Task: estimate the TPSS result for Cd1 Se2 Sn1 (R$\bar{3}$m) (at the lattice parameters of PbCdSe$_{2}$) (remark: doubtful: the gap is so narrow that the bands may be crossed or inverted).
Answer: calculated band-gap energy 0.12 eV

Q: What does VASP (PBEsol with hybrid band edges) give for 10^20.1 cm⁻³ Nb-doped WS$_{2}$ from growth at 1100 °C and anion share 0.8?
A: The common logarithm of the number of holes per cubic centimeter is 19.09 and the dopant chemical potential relative to saturation is -0.430 eV.

Task: estimate the r2SCAN result for Au5 Ca1 (F$\bar{4}$3m).
Answer: intraband plasma energy at the r2SCAN level 4.53 eV, r2SCAN electron-phonon resistivity at 77 K in the Ziman approximation 7.45 μΩ cm, temperature coefficient of the phonon-limited resistivity at room temperature in r2SCAN 0.34 % per K, τ$_{Drude}$(300 K) 7.7 fs, resistivity anisotropy ρ$_{max}$/ρ$_{min}$ (r2SCAN) 1 and ρ$_{ph}$(300 K) along the best-conducting direction (r2SCAN) 31.14 μΩ cm

Task: estimate the PBE result for Cr3 Fe1 S6 (R$\bar{3}$).
Answer: mass per unit volume 4.21 g/cc, energy above the convex hull of competing phases 42 meV per atom and cohesive energy (E$_{coh}$) 4.20 eV per atom

Q: What does a learned potential, at 300 K with vibrations, on a structure that the potential relaxed and DFT didn't give for Nb2 Sc1 Sn3 Zr3 (P6$_{3}$/mcm)?
A: The MLIP atomic volume at room temperature with phonon contributions is 20.82 Å³ per atom.

Q: What does r2SCAN+rVV10 give for Ca1 Cd1 Si1 (P$\bar{6}$2m)?
A: The mass per unit volume is 4.54 g/cc, the energy above the convex hull of competing phases is -19 meV per atom, the cohesive energy (E$_{coh}$) is 3.24 eV per atom and the density of states at the Fermi energy is 0.027 per eV per atom.

Q: What does Boltzmann equation in r2SCAN give for Fr2PoO3 (P21/c) (temperature: 300)?
A: The Tr(κ$_{L}$)/3 (r2SCAN, T = 300 K) is 0.57 W/m·K, the smallest eigenvalue of the κ$_{L}$ tensor at room temperature (r2SCAN-BTE) is 0.42 W/m·K, the κ$_{L}$,max/κ$_{L}$,min at room temperature (r2SCAN, BTE) is 1.53, the mean ratio of phonon line width to phonon frequency at room temperature (DFT-BTE, r2SCAN) is 6.2 % and the Wigner coherence term as a fraction of the total lattice thermal conductivity at room temperature (r2SCAN, Boltzmann transport) is 31 %.

Q: What does r2SCAN+rVV10 give for barium diuranate (I4/mmm)?
A: The K$_{0}$ is 76 GPa.

Task: estimate the r2SCAN+rVV10 result for As4 Cu1 In1 Si2 (I$\bar{4}$) (remark: without LO-TO splitting).
Answer: ω$_{max}$(Γ) 403 cm-1

Q: What does r2SCAN give for Ag1 Cu1 Gd2 Ge2 (Pmn2$_{1}$)?
A: The rigidity modulus is 48.8 GPa and the elastic modulus is 123 GPa.

Q: What does PET-OMAD-S (machine-learned potential) give for ScAg2Ga (Fm-3m)?
A: The lowest optical phonon frequency at Γ (imaginary shown as negative) is 100.4 cm-1.

Q: What does PBEsol give for t-zirconia (+1% (001) biaxial strain)?
A: The lowest optical phonon frequency at Γ (imaginary shown as negative) is 93.07 cm-1, the average lattice thermal conductivity at room temperature is 4.243 W/m·K, the basal-plane (⊥ c) lattice thermal conductivity at room temperature is 4.597 W/m·K, the phonon thermal conductivity along the c-axis at room temperature is 3.536 W/m·K and the mean κ$_{lat}$ of the monoisotopic crystal at room temperature is 4.253 W/m·K.
In experiments on unstrained ZrO2 (P42/nmc), the thermal conductivity is 2.3 W/(m K) (TZP ceramic). In experiments on unstrained ZrO2 (tetragonal, P42/nmc), the thermal conductivity is 2.5 W/(m K) (ceramic, 293 K, Y2O3-stabilised (Y-TZP)).